## Mn2CoSn (F-43m, cubic)
PBEsol results
remark: doubtful
volume of the conventional unit cell (Z = 4): 207.2 Å³
volume per atom: 12.95 Å³